Simulation summary

RPA@r2SCAN run on orthorhombic Nb1 Si6 V2 [No. 21] finished: energy of formation = -0.4 eV/atom
r2SCAN with spin–orbit coupling run on monoclinic Cs1 H1 Mn1 O10 P3 [No. 5] finished: magnetic anisotropy constant = 0.50 MJ/m³, magnetic anisotropy energy = 0.73 meV per magnetic atom
r2SCAN run on orthorhombic Au5 Cu6 Ga1 [No. 65] finished: plasma frequency = 7.48 eV, rms Fermi velocity = 10.3 ×10⁵ m/s, resistivity times mean free path = 9.29 ×10⁻¹⁶ Ω m², lowest plasma frequency = 7.17 eV, highest plasma frequency = 7.75 eV, resistivity times mean free path along best axis = 8.63 ×10⁻¹⁶ Ω m²
r2SCAN run on orthorhombic Ca1 Cu1 Si3 Sr1 [No. 69] finished: plasma frequency = 1.97 eV, rms Fermi velocity = 4.92 ×10⁵ m/s, resistivity times mean free path = 64.5 ×10⁻¹⁶ Ω m², lowest plasma frequency = 1.46 eV, highest plasma frequency = 2.27 eV, resistivity times mean free path along best axis = 47.8 ×10⁻¹⁶ Ω m²
PBE0 run on monoclinic Cd2 S2 Se1 Te1 Zn2 [No. 5] finished: median energy of the optical transitions = 6.926 eV
vdW-DF-cx run on L10 FePt [P4/mmm], on the lattice of RuPt finished: lowest optical phonon at the zone centre (negative if imaginary) = 120.7 cm⁻¹
HSE06 run on powellite (calcium molybdate), molybdenum-site niobium (NbMo) (remark: further charges may be stable) finished: transition level above valence band (+1/-1) = 1.46 eV, transition level below conduction band (+1/-1) = 3.61 eV
HSE06 run on Li5Mn2Fe3O10 [P-1] finished: calculated least direct gap = 2.69 eV
HSE06 with spin–orbit coupling run on 2H-tungsten ditelluride finished: undoped Seebeck coefficient (600 K) = -79 μV/K, undoped Seebeck coefficient (900 K) = -101 μV/K
rVV10 run on 1T-platinum disulfide [No. 164] finished: lattice constant a = 3.629 Å, lattice constant c = 5.013 Å; vs measured: a = 3.54, c = 5.02 Å (CdI2 type (C6))
r2SCAN with HSE06 band edges run on diamond cubic silicon [No. 227], substitutional ruthenium dopant (RuSi), in the growth that favours it most (remark: further charges may be stable) finished: formation energy with Fermi level in mid gap = 2.64 eV
r2SCAN+SOC run on rhombohedral Cu1 S3 Sn1 [No. 148] (remark: doubtful: it includes the strain energy of another functional's geometry) finished: energy of formation = -0.3 eV/atom
PET-OMat-S (machine-learned potential) run on tetragonal Fe2 Mg1 Sc3 [No. 123] finished: highest zone-centre vibration of the computed cell = 287.9 cm⁻¹
r2SCAN+rVV10 run on CaMgC3 [P21/m] finished: volume = 13 Å³/atom
r2SCAN+rVV10 and r2SCAN run on Cd2SnSiAs4 [I-4] finished: electron Frohlich coupling = 0.070, electron polaron binding = 1.8 meV, electron polaron mass = 0.048 m_e, hole Frohlich coupling = 0.187, hole polaron binding = 4.9 meV, mean longitudinal polar phonon = 26 meV
r2SCAN+U run on triclinic Cr2 Li5 Mn3 O10 [No. 2] finished: distance to the next valence band of its spin = 0.00 eV
r2SCAN+rVV10 run on monoclinic Cr2 Se5 Zr1 [No. 12] finished: energy of formation = -1.1 eV/atom
r2SCAN run on tetragonal Cu1 Pt3 Sn4 Sr2 [No. 115] finished: lattice constant a = 4.642 Å, lattice constant c = 10.67 Å, density = 9.378 g/cm³, mean distance to the nearest neighbour = 2.834 Å
r2SCAN run on rhombohedral lutetium carbodiimide (Lu2(CN2)3) [No. 167], at 300 K finished: cubic forces at classical thermal displacements percent of harmonic = 15
r2SCAN run on Ba2TiO4 [I4/mmm] (remark: has imaginary modes; without LO-TO splitting) finished: top optical phonon = 519 cm-1
HSE06 run on post-perovskite magnesium metagermanate, oxygen vacancy (VO), site 8f at 0 0.37 0.56 (remark: further charges may be stable) finished: transition level above valence band (+2/0) = 3.02 eV, transition level below conduction band (+2/0) = 1.71 eV, transition level above valence band (0/-2) = 4.46 eV, transition level below conduction band (0/-2) = 0.27 eV
r2SCAN run on hexagonal Ga1 O1 P1 Sr1 [No. 186] finished: shear modulus = 42.1 GPa, Young's modulus = 106 GPa, Poisson ratio = 0.26, density = 4.33 g/cm³, hydrostatic bulk modulus = 71.9 GPa, universal anisotropy index = 0.08
r2SCAN+rVV10 run on monoclinic Ce1 Cs3 Sb2 Te6 [No. 12] finished: mean electron mass = 4.00 m_e
r2SCAN shifted to the HSE06 gap run on rhombohedral B2 Ca1 S4 [No. 148] finished: refractive index at long wavelengths = 2.17, electronic permittivity = 4.72, refractive index at 589 nm = 2.27, birefringence at long wavelengths = 0.381, birefringence at 589 nm = 0.444, Abbe number = 15